Simulation summary

We ran r2SCAN meta-GGA on Ag2HgSiS4 (space group No. 31) and found that its refractive index for light polarized along the a axis is 2.567, its index of refraction for b-polarized light is 2.521 and its refractive index n_c (E ∥ c) is 2.646. We ran r2SCAN meta-GGA on V3O6(AsO4) (space group No. 115) and found that its refractive index for light polarized perpendicular to the c axis is 2.392 and its refractive index n_c (E ∥ c) is 1.821. When YCd4O(BO3)3 (space group No. 8) is calculated with r2SCAN meta-GGA, the refractive index n for polarisation along θ = 20° from z, φ = 180° from x is 1.851, the index of refraction for b-polarized light is 1.892 and the refractive index n for polarisation along θ = 70° from z, φ = 0° from x is 1.926. We ran r2SCAN meta-GGA on YBiV2O8 (space group No. 119) and found that its refractive index for light polarized perpendicular to the c axis is 2.071 and its refractive index n_c (E ∥ c) is 2.324.